Calculated properties

Calculations on Ba3OTe2 (#164) with HSE06 yield a calculated VBM–CBM gap of 2.02 eV.
With r2SCAN+rVV10 shifted to the HSE06 gap, we obtain for C10H16N2O8Pd (#1) a n(0) of 1.68, an optical dielectric constant of 2.83, a refractive index at 589 nm of 1.70, a zero-frequency electronic birefringence Δn(0) of 0.167, a Δn(589 nm) of 0.183 and an Abbe coefficient of 47.
Calculations on HgCuAgSiSe4 (#82) with r2SCAN+SOC (remark: The undoped crystal's own electrons and holes change the coefficient by 10 μV/K or more up to 10¹⁸ per cm³ at 300 K, up to 10¹⁹ at 600 K and up to 10²⁰ at 900 K, and the second set's often at heavier doping and lower temperature too. Those values, of which some even have their sign reversed, hang on the gap, and on giving electrons and holes the same relaxation time. r2SCAN usually makes a gap too narrow. HSE06 gives these bands a gap of 0.80 eV) yield an a-axis Seebeck coefficient αa (undoped, T = 300 K) of -209 μV K⁻¹, an a-axis Seebeck coefficient αa (undoped, T = 600 K) of -114 μV K⁻¹, an a-axis Seebeck coefficient αa (undoped, T = 900 K) of -112 μV K⁻¹, an intrinsic Scc(300 K) of -193 μV K⁻¹, an intrinsic Scc(600 K) of -99 μV K⁻¹ and an intrinsic Scc(900 K) of -71 μV K⁻¹.
Calculations on Sr4Ag (Pm-3m) with r2SCAN yield a μ0M of 0.007 T and a spin polarization of the density of states at the Fermi level of -17 %.
With r2SCAN, we obtain for RhBa2O4 (#142) a magnetic transition temperature (MFA) of 266 K, a Weiss temperature θW of 266 K and a spin-wave bandwidth of 512 meV.
With r2SCAN, we obtain for Ag3Pd (#59) a ħω_p of 6.93 eV, a Fermi velocity vF (rms) of 10.9 ×10⁵ m/s, an electrical resistivity times electron MFP of 11.6 ×10⁻¹⁶ Ω m², a minimum plasma frequency of 6.82 eV, a max. plasma freq. of 6.99 eV and an electrical resistivity times electron mean free path (ρ·λ) for transport along the best axis of 11.4 ×10⁻¹⁶ Ω m².
With r2SCAN+rVV10, we obtain for TcCu2Cl6 (#148) an area-normalized exfoliation energy of 18.4 meV/Å^2 and an exfoliation energy without dispersion correction of 5.16 meV/Å^2.
With r2SCAN, we obtain for ordered Ge0.5Si0.5O2 (#65) a largest Ge–ligand distance in the first coordination shell of 1.918 angstrom.
Calculations on VPd6Zn (P4/mmm) with r2SCAN yield an incompressibility of 179 GPa.
With r2SCAN+D3(BJ)-ATM, we obtain for the (1 1 0) Pt5Rh4 surface (#139) (thickness t = 11.6 Å) a specific surface energy of 2.46 J/m².
With r2SCAN+rVV10, we obtain for PuAgCs2I6 (#12) a conduction-band density-of-states effective mass of 11 m0, an effective density of states in the conduction band at room temperature of 8.6e+20 per cm³, a spacing of the two lowest conduction bands in the spin channel of the CBM of 0.00 eV, an exchange splitting between the conduction band minima of the two spin channels of 1.54 eV, a density-of-states mass md* for holes of 16 m0 and a NV (300 K) of 1.5e+21 per cm³.
With HSE06, we obtain for the (1 1 0) ordered Ba0.5Sr1.5Zn surface (#12) (thickness t = 8.6 Å) a density of electronic states g(E) within roughly 0.2 eV on either side of the Fermi level of 0.943 states/eV per atom.
Calculations on the (01-12) Mo3Nb4Ti surface (#166) with PBEsol yield a specific surface energy of 2.94 J/m².
With r2SCAN+rVV10, we obtain for SnInTlBr4 (#63) a Sn 5s orbital occupancy per atom of 1.9, a Sn 5s-band center vs. VBM (occupied states) of -6.09 eV, a Sn 5p orbital occupancy per atom of 1.6, a Br 4p orbital occupancy per atom of 5.4 and a Br 4p-band center vs. VBM (occupied states) of -3.46 eV.
With r2SCAN, we obtain for Al2CuNi4 (#11) a real permittivity ε′ at 633 nm of -6.4 and an imaginary part of the relative permittivity at 633 nm of 17.
With r2SCAN+rVV10, we obtain for NiCeRbS3 (#63) an energy above the ground-state hull of 28 meV per atom, an atomization energy per atom of 4.78 eV/atom and a calculated density of 4.27 g/cm^3.
Calculations on CoZrHf2 (#62) with r2SCAN yield a ħω_p of 2.09 eV, a Fermi velocity vF (rms) of 1.59 ×10⁵ m/s, an electrical resistivity times electron MFP of 19.4 ×10⁻¹⁶ Ω m², a minimum plasma frequency of 1.78 eV, a max. plasma freq. of 2.51 eV and an electrical resistivity times electron mean free path (ρ·λ) for transport along the best axis of 14.5 ×10⁻¹⁶ Ω m².
Calculations on In4CdAs4Se (#160) with r2SCAN+rVV10 yield an energy above the ground-state hull of 8 meV per atom, an atomization energy per atom of 3.11 eV/atom and a calculated density of 5.60 g/cm^3.
With r2SCAN shifted to the HSE06 gap, we obtain for ZrLi2Rb2O4 (#12) a n(0) of 1.82, an optical dielectric constant of 3.30, a refractive index at 589 nm of 1.85, a zero-frequency electronic birefringence Δn(0) of 0.063, a Δn(589 nm) of 0.068 and an Abbe coefficient of 41.
Calculations on Na2Ge3P3 (#12) with r2SCAN yield an average electron effective mass of 0.68 m0.
Calculations on molybdenum(VI) oxide (MoO3) (#221) with r2SCAN+SOC yield a r²SCAN bandgap including SOC of 0.12 eV. Experimentally, MoO3 (α) has a band gap of 3.0 eV (approximate, reported values vary from 2.7 to 3.2 eV).
With r2SCAN, we obtain for C4H7I2NS2 (#9) (remark: without LO-TO splitting) an ω_max(Γ) of 3154 cm^-1.
With r2SCAN, we obtain for Ta3V3Sn2 (Pmm2) a largest sphere-integrated spin magnetic moment of 1.06 Bohr magnetons.
With r2SCAN, we obtain for PtNiCrV (#47) a C_abs/V of a small sphere in water (400–700 nm) of 8.5 μm²/μm³ and a C_abs/V of a small sphere in water (700–1350 nm) of 3.8 μm²/μm³.